First-principles data

1. MoSe2 (0001)/Si3Ge (110) [diamond structure (100)] interface: r2SCAN+rVV10 W_sep 0.27 J/m2, closest atomic contact across the interface 2.54 Å, interface dipole (ID) -0.09 eV
2. ZnWO4 (010)/Ba2ZnAs2 (010) interface: r2SCAN+rVV10 W_sep 0.961 J/m2, closest atomic contact across the interface 2.49 Å, interface dipole (ID) 2.13 eV
3. AgAlS2 (101)/ZnIn2Se4 (100) interface: r2SCAN+rVV10 W_sep 0.595 J/m2, closest atomic contact across the interface 2.36 Å, interface dipole (ID) 0.275 eV
4. WC (10-10)/NiAl (110) interface: r2SCAN+rVV10 W_sep 3.85 J/m2, closest atomic contact across the interface 1.87 Å, Φ(WC) − Φ(NiAl) 0.51 eV
5. Cu (001)–NiSi (210) (MnP structure) interface: r2SCAN+rVV10 W_sep 3.07 J/m2, work of adhesion (capped at twice the metal surface energy) 3.07 J/m2, wetting angle θ 59 °, interface spacing 1.52 Å
6. InGaP2 (100) [zincblende (110)]/InN (11-20) interface: r2SCAN+rVV10 W_sep 1.20 J/m2, closest atomic contact across the interface 1.79 Å, interface dipole (ID) 0.36 eV
7. MoSi2 (001)/cubic La2O3 (110) interface: r2SCAN+rVV10 (remark: this method failed a lab check: work of separation) W_sep 1.57 J/m2
8. P-4m2 CdZnTe2(001) [zincblende (100)] on P4/nmm BaHfN2(001): r2SCAN+rVV10 W_sep 0.91 J/m2, closest atomic contact across the interface 1.91 Å, interface dipole (ID) 2.72 eV
9. I4/m Nb5Te4(100) on I4/mmm Ca4Bi2O(001): r2SCAN+rVV10 (remark: this method failed a lab check: work of separation) W_sep 0.234 J/m2
10. KI (110)/AlInAs2 (100) [zincblende (110)] interface: r2SCAN+rVV10 W_sep 0.31 J/m2, closest atomic contact across the interface 2.84 Å, interface dipole (ID) -2.06 eV
11. Ba3TiS5 (001)/cubic SrZrO3 (100) interface: r2SCAN+rVV10 W_sep 0.988 J/m2, closest atomic contact across the interface 2.44 Å, interface dipole (ID) 1.87 eV
12. hexagonal MoS2 (0001)/KrF2 (112) interface: r2SCAN+rVV10 W_sep 0.173 J/m2, closest atomic contact across the interface 2.96 Å, interface dipole (ID) -0.626 eV